First-principles data

At the r2SCAN level, SrMg2InGa in I4mm shows a C11 of 68.9 GPa, a C12 of 20.5 GPa, a C13 of 32.1 GPa, a C33 of 68.1 GPa, a C44 of 30.4 GPa and a C66 of 27.6 GPa.
According to r2SCAN, V7Cr in I4/mmm, #139 has a DOS near EF (about ±0.2 eV) of 1.548 states/eV per atom.
At the r2SCAN level, Sc4GaC2Bi in P-6m2 shows a mean imaginary dielectric constant ε₂ due to interband transitions at wavelengths of 800 to 2500 nm of 21.
According to r2SCAN, Hf2Nb3Si4 in P2_1/c, #14 has a Hf 5d partial density of states at the Fermi level per eV per Hf atom of 0.38, a Nb 4d partial density of states at the Fermi level per eV per Nb atom of 0.54 and a Si 3p partial density of states at the Fermi level per eV per Si atom of 0.075.
At the r2SCAN+rVV10 level, CsKCdCl4 in P2_1/m, #11 shows a distance to the convex hull of 63 meV/atom, a cohesive energy (E_coh) of 3.11 eV per atom and a density of 3.08 g/cm3.
According to r2SCAN, BaPdTeO6 in P312 has a C11 of 194 GPa, a C12 of 97.4 GPa, a C13 of 58.9 GPa, a C33 of 123 GPa, a C44 of 36.6 GPa and a C15 of -14.5 GPa.
According to r2SCAN+rVV10, Sr2PaNpS6 in P2_1/c, #14 has a calculated Eg (direct) of 0.67 eV and a calculated band gap with SOC of 0.36 eV.
According to r2SCAN with HSE06 band edges, O_N in CdCN2 in R-3m, #166 (in equilibrium with the phases into which the crystal would decompose) has a formation energy in the +1 charge state with the Fermi level at the valence band maximum of -0.78 eV and a formation energy in the -1 charge state with the Fermi level at the valence band maximum of 4.18 eV.
At the HSE06 level, N vacancy in WN2 in Fd-3m shows a transition level ε(+/0) measured from the VBM of 1.38 eV and a transition level ε(+/0) measured down from the CBM of 0.00 eV.
At the r2SCAN level, LaAuSn in P63/mmc shows a N(EF) with SOC of 0.25 per eV per atom.
According to r2SCAN+rVV10, amorphous In54Sn40Si6 oxide (remark: a learned potential made the glass; this method failed its lab check; its conductivities tend to be low) has an Allen-Feldman thermal conductivity at 300 K of 0.770 W m⁻¹ K⁻¹ and a thermal diffusivity (300 K) of 0.315 mm²/s.
According to r2SCAN+U, sarcopside-type Ni3(PO4)2 (at 300 K) has a frequency ω at which the normalized cumulative κL reaches 50% of 73 cm-1 and a frequency ω at which the normalized cumulative κL reaches 90% of 150 cm-1.
At the PBE0 level, Hg4SSe2Te in Pmm2, #25 (remark: doubtful: the k-points may have missed a band edge, or a crossing of bands) shows a calculated band-gap energy of 0.24 eV.
According to Boltzmann equation in PET-MAD, on a structure that the potential relaxed and DFT didn't, Li4CuZnSnSb in R3m, #160 (temperature: 300) has a direction-averaged lattice thermal conductivity at 300 K from the phonon BTE with a machine-learning interatomic potential of 3.35 W m⁻¹ K⁻¹, a κL along the highest-κL direction (BTE, MLIP, 300 K) of 3.38 W m⁻¹ K⁻¹, a min. principal κL (300 K, BTE, MLIP) of 3.33 W m⁻¹ K⁻¹, an anisotropy factor κ_lat(max)/κ_lat(min) at T = 300 K from the BTE with MLIP force constants of 1.01, a κL,avg (300 K, isotopically pure, BTE, MLIP) of 3.41 W m⁻¹ K⁻¹ and a mean relative phonon linewidth at 300 K (BTE, machine-learning potential) of 2.65 %.
According to r2SCAN, FrBe2F5 in C2, #5 has an effective electron mass in the b direction of 0.49 mₑ, an electron effective mass me* at 14° to [101] of 0.51 mₑ and a me* at 22° from c of 0.52 mₑ.
According to SevenNet-0 (machine-learned potential), In2ZnSnSe4 in I-42m, #121 has a volume of 27.8 Å³/atom.
At the r2SCAN level, the (100) surface of Ag2GeS2Te in Imm2 (4.1 Å film) shows an E_surf of 0.25 J m⁻².
According to r2SCAN, MnCu4In in F-43m, #216 (+1% uniaxial strain along [110]) has a lowest Γ-point phonon frequency excluding acoustic modes (imaginary reported as negative) of 86.22 cm-1.
According to LDA, TiTaNbCo in F-43m, #216 has a volume of 14.6 Å³/atom.
At the r2SCAN+U, scaled to measurement level, Ca4YO(BO3)3 in Cm, #8 shows a Mn²⁺ emission energy (r2SCAN+U) of 2.05 eV.
At the HSE06 level, C15H17FN2O2 in P-1, #2 shows a calculated Eg (direct) of 4.09 eV and a calculated band gap with SOC of 4.05 eV.
According to r2SCAN+rVV10, SiAsS in P-1, #2 (at 600 K) has a median group velocity of heat-carrying phonons along the direction of highest thermal conductivity of 3.5 km/s and a median lifetime of the phonons responsible for heat conduction along the easiest heat-flow direction of 8.3 ps.
According to HSE06, BaIrV2O8 in P-3 has a size of the largest magnetic moment inside any iridium atomic sphere of 0.49 μ_B.
According to r2SCAN+D3(BJ), InGaTe3 in Cmc2_1, #36 (+3% uniaxial strain along [100]) (remark: without LO-TO splitting) has a top zone-centre optical mode of 231 cm-1.